First-principles data

According to r2SCAN, SrAgF4 (I4/mcm) (at 300 K) has a phonon frequency at which cumulative κ_lat reaches 50% of the total of 40 cm-1 and a phonon frequency at which cumulative κ_lat reaches 90% of the total of 151 cm-1.

According to r2SCAN+rVV10, NbS3-I (at 300 K) has a phonon frequency at which cumulative κ_lat reaches 50% of the total of 67 cm-1 and a phonon frequency at which cumulative κ_lat reaches 90% of the total of 139 cm-1.

According to r2SCAN, ordered CuIn0.5Al0.5Se2 (I-4) (at 300 K) has a phonon frequency at which cumulative κ_lat reaches 50% of the total of 26 cm-1 and a phonon frequency at which cumulative κ_lat reaches 90% of the total of 57 cm-1.

At the r2SCAN+U level, NiF3 (R-3) (at 300 K) shows a phonon frequency at which cumulative κ_lat reaches 50% of the total of 75 cm-1 and a phonon frequency at which cumulative κ_lat reaches 90% of the total of 133 cm-1.

At the r2SCAN level, RbLi2Ga2(BO3)3 (P2/c) (at 600 K) shows a phonon frequency at which cumulative κ_lat reaches 90% of the total of 250 cm-1.

According to r2SCAN, TbWB4 (Pbam) (at 600 K) has a phonon frequency at which cumulative κ_lat reaches 50% of the total of 90 cm-1 and a phonon frequency at which cumulative κ_lat reaches 90% of the total of 154 cm-1.

At the r2SCAN level, SmScO3 (Pnma) (at 600 K) shows a phonon frequency at which cumulative κ_lat reaches 50% of the total of 58 cm-1 and a phonon frequency at which cumulative κ_lat reaches 90% of the total of 285 cm-1.

According to r2SCAN, cubic ZnS (at 300 K) has a phonon frequency at which cumulative κ_lat reaches 50% of the total of 55 cm-1 and a phonon frequency at which cumulative κ_lat reaches 90% of the total of 104 cm-1.

According to r2SCAN, Ba2Nb2O7 (C2/m) (at 300 K) has a phonon frequency at which cumulative κ_lat reaches 50% of the total of 38 cm-1 and a phonon frequency at which cumulative κ_lat reaches 90% of the total of 183 cm-1.

At the r2SCAN+rVV10 level, rock-salt SrTe (Fm-3m) (at 300 K) shows a phonon frequency at which cumulative κ_lat reaches 50% of the total of 62 cm-1 and a phonon frequency at which cumulative κ_lat reaches 90% of the total of 96 cm-1.

At the r2SCAN+U level, Na3Mn2SbO6 (C2/m) (at 300 K) shows a phonon frequency at which cumulative κ_lat reaches 50% of the total of 70 cm-1 and a phonon frequency at which cumulative κ_lat reaches 90% of the total of 197 cm-1.

According to r2SCAN+rVV10, ZnAl4S7 (Pmn21) (at 600 K) has a phonon frequency at which cumulative κ_lat reaches 50% of the total of 39 cm-1 and a phonon frequency at which cumulative κ_lat reaches 90% of the total of 175 cm-1.

According to r2SCAN, matlockite-type LaOCl (at 300 K) has a phonon frequency at which cumulative κ_lat reaches 50% of the total of 79 cm-1 and a phonon frequency at which cumulative κ_lat reaches 90% of the total of 341 cm-1.

At the r2SCAN+rVV10 level, PtSe4 (P21/c) (at 600 K) shows a phonon frequency at which cumulative κ_lat reaches 50% of the total of 35 cm-1 and a phonon frequency at which cumulative κ_lat reaches 90% of the total of 105 cm-1.

According to r2SCAN, K5Hf2F13 (C2/m) (at 300 K) has a phonon frequency at which cumulative κ_lat reaches 50% of the total of 36 cm-1 and a phonon frequency at which cumulative κ_lat reaches 90% of the total of 164 cm-1.

According to r2SCAN, GdO2 (C2/m) (at 300 K) has a phonon frequency at which cumulative κ_lat reaches 50% of the total of 68 cm-1 and a phonon frequency at which cumulative κ_lat reaches 90% of the total of 158 cm-1.

According to r2SCAN+rVV10, ZnIn2Se3S (P1) (at 300 K) has a phonon frequency at which cumulative κ_lat reaches 50% of the total of 34 cm-1 and a phonon frequency at which cumulative κ_lat reaches 90% of the total of 64 cm-1.

According to r2SCAN, Hf7TiO16 (P-1) (at 300 K) has a phonon frequency at which cumulative κ_lat reaches 50% of the total of 58 cm-1 and a phonon frequency at which cumulative κ_lat reaches 90% of the total of 173 cm-1.

At the r2SCAN level, Ca3Sn2O7 (Cmc21) (at 600 K) shows a phonon frequency at which cumulative κ_lat reaches 50% of the total of 68 cm-1 and a phonon frequency at which cumulative κ_lat reaches 90% of the total of 262 cm-1.

At the r2SCAN level, Tl3PO4 (P63) (at 300 K) shows a phonon frequency at which cumulative κ_lat reaches 50% of the total of 18 cm-1.

At the r2SCAN+U level, ZnCoFe4O8 (F-43m) (at 300 K) shows a phonon frequency at which cumulative κ_lat reaches 50% of the total of 60 cm-1 and a phonon frequency at which cumulative κ_lat reaches 90% of the total of 135 cm-1.

According to r2SCAN, Ni2W(CN)8 (I4/mcm) (at 300 K) has a phonon frequency at which cumulative κ_lat reaches 50% of the total of 45 cm-1.

At the r2SCAN+U level, AlMoO3 (P21/m) (at 600 K) shows a phonon frequency at which cumulative κ_lat reaches 50% of the total of 79 cm-1 and a phonon frequency at which cumulative κ_lat reaches 90% of the total of 229 cm-1.

According to r2SCAN+U, UB4O8 (C2/c) (at 300 K) has a phonon frequency at which cumulative κ_lat reaches 50% of the total of 69 cm-1 and a phonon frequency at which cumulative κ_lat reaches 90% of the total of 396 cm-1.